{"formula": "TiGa3 on SiGe(001)", "xc": "DFT (r2SCAN)", "interface energy per unit area [J m⁻²]": 1.09}
{"formula": "ZnTe(001)/VB₂ interface", "xc": "DFT (r2SCAN)", "interface energy per unit area [J m⁻²]": 1.92}